{"formula": "Pd₅Al", "xc": "DFT-r2SCAN", "relative volume change upon formation from the pure elements [%]": -3.07, "enthalpy of formation [kJ/mol]": -274.2, "E(compound) − E(competing phases) [kJ/mol]": -31.8, "elastic modulus [GPa]": 149, "B [GPa]": 177, "shear modulus [GPa]": 55}
{"formula": "CuSn with Pt on 2 of 10 Cu sites and Sb on 2 of 10 Sn sites", "xc": "DFT-r2SCAN", "relative volume change upon formation from the pure elements [%]": -5.97, "enthalpy of formation [eV/atom]": -0.177, "E(compound) − E(competing phases) [eV/atom]": 0.012}
{"formula": "co-substituted CuGa₂ (Zn on 1/7 Cu sites, Pb on 3/14 Ga sites)", "xc": "DFT-r2SCAN", "remark": "it fails the test of stability", "relative volume change upon formation from the pure elements [%]": -1.79, "enthalpy of formation [eV/atom]": 0.0325, "E(compound) − E(competing phases) [eV/atom]": 0.103}
{"formula": "co-substituted Ni₃Sn₂ (Pt on 6/12 Ni sites, In on 3/8 Sn sites)", "xc": "DFT-r2SCAN", "relative volume change upon formation from the pure elements [%]": -10.4, "enthalpy of formation [eV/atom]": -0.440, "E(compound) − E(competing phases) [eV/atom]": 0.015}
{"formula": "co-substituted Cu₂Sb (Ag on 1/16 Cu sites, Zn on 2/8 Sb sites)", "xc": "DFT-r2SCAN", "relative volume change upon formation from the pure elements [%]": -7.88, "enthalpy of formation [eV/atom]": 0.0562, "E(compound) − E(competing phases) [eV/atom]": 0.075}
{"formula": "Cu10Sn3 with Ni on 8 of 20 Cu sites and Zn on 2 of 6 Sn sites", "xc": "DFT-r2SCAN", "remark": "it fails the test of stability", "relative volume change upon formation from the pure elements [%]": -7.96, "enthalpy of formation [eV/atom]": -0.0596, "E(compound) − E(competing phases) [eV/atom]": 0.0817}
{"formula": "co-substituted Ni₂In₃ (Zn on 4/8 Ni sites, Bi on 5/12 In sites)", "xc": "DFT-r2SCAN", "remark": "it fails the test of stability", "relative volume change upon formation from the pure elements [%]": -6.06, "enthalpy of formation [eV/atom]": -0.0138, "E(compound) − E(competing phases) [eV/atom]": 0.12}
{"formula": "CuGa₂ with Al substituted for 1 of the 14 Ga atoms", "xc": "DFT-r2SCAN", "relative volume change upon formation from the pure elements [%]": -7.71, "enthalpy of formation [eV/atom]": -0.0826, "E(compound) − E(competing phases) [eV/atom]": 0.0072}
{"formula": "AuPb₂", "xc": "DFT-r2SCAN", "relative volume change upon formation from the pure elements [%]": -1.48, "enthalpy of formation [kJ/mol]": -23.61, "E(compound) − E(competing phases) [kJ/mol]": -5.4, "elastic modulus [GPa]": 33.1, "B [GPa]": 63, "shear modulus [GPa]": 12}
{"formula": "Cu₁₀Sb₃", "xc": "DFT-r2SCAN", "relative volume change upon formation from the pure elements [%]": -11.7, "enthalpy of formation [kJ/mol]": 108.0, "E(compound) − E(competing phases) [kJ/mol]": 108, "elastic modulus [GPa]": 92.3, "B [GPa]": 114, "shear modulus [GPa]": 34}
{"formula": "PdIn with Cu on 4 of 10 Pd sites", "xc": "DFT-r2SCAN", "remark": "it fails the test of stability", "relative volume change upon formation from the pure elements [%]": -13.8, "enthalpy of formation [eV/atom]": -0.315, "E(compound) − E(competing phases) [eV/atom]": 0.11}
{"formula": "Cu6Sn5 with Ni on 5 of 12 Cu sites and Bi on 5 of 10 Sn sites", "xc": "DFT-r2SCAN", "remark": "it fails the test of stability", "relative volume change upon formation from the pure elements [%]": -12.2, "enthalpy of formation [eV/atom]": -0.0198, "E(compound) − E(competing phases) [eV/atom]": 0.10}